First-principles data

r2SCAN predicts that monoclinic Li2Ac3Tl4 (space group C2/m) has a net spin moment (with spin-orbit coupling) of 0.69 μB per formula unit. r²SCAN+rVV10 gives La5Bi3 (space group P63/mcm) a net spin moment (with spin-orbit coupling) of 1.69 μB per formula unit. r2SCAN predicts that monoclinic Ba4PdBi (space group C2/c) has a net spin moment (with spin-orbit coupling) of 0.31 μB per formula unit. r²SCAN+rVV10 gives hexagonal La6ZnBi2 (space group P-62m) a net spin moment (with spin-orbit coupling) of 5.82 μB per formula unit. r²SCAN+rVV10 gives monoclinic Os2O3F7 (space group P2_1/c) a net spin moment (with spin-orbit coupling) of 1.45 μB per formula unit. r2SCAN gives U2N3 (space group Ia-3) a net spin moment (with spin-orbit coupling) of 2.75 μB per formula unit. r²SCAN+U gives triclinic SrBi4Fe5O15 (space group P1) a net spin moment (with spin-orbit coupling) of 3.99 μB per formula unit.